Simulation summary

Task: estimate the r²SCAN+U result for AgFeP2O7 (space group P21/c, No. 14).
Answer: NN P–O separation 1.50 Å, NN Fe–O separation 1.95 Å and NN Ag–O separation 2.37 Å

Q: What does r²SCAN+rVV10 give for V7S12 (space group C2/m)?
A: The NN V–S separation is 2.34 Å.

Task: estimate the r²SCAN+rVV10 result for ZnC (space group P63/mmc, No. 194).
Answer: nearest-neighbour spacing d(C–C) 1.43 Å and nearest-neighbour spacing d(Zn–Zn) 2.47 Å

Task: estimate the DFT (r2SCAN) result for Ca5Pt2In (space group I4/mcm, No. 140).
Answer: nearest-neighbour spacing d(Pt–Pt) 2.79 Å, NN Ca–Pt separation 2.98 Å and NN Ca–In separation 3.36 Å

Task: estimate the DFT (r2SCAN) result for Sr2Ag2Au4Al (space group I4/mmm, No. 139).
Answer: NN Au–Al separation 2.56 Å, NN Ag–Al separation 2.63 Å and NN Sr–Au separation 3.27 Å

Q: What does DFT (r2SCAN) give for VMoAl (space group Cmcm)?
A: The NN V–Mo separation is 2.59 Å and the NN V–Al separation is 2.64 Å.

Task: estimate the DFT (r2SCAN) result for ThCu2Ge2 (space group I4/mmm, No. 139).
Answer: NN Cu–Ge separation 2.44 Å and NN Th–Ge separation 3.21 Å

Task: estimate the DFT (r2SCAN) result for Ir2GaAl (space group Fm-3m, No. 225).
Answer: NN Ir–Al separation 2.61 Å and NN Ir–Ga separation 2.61 Å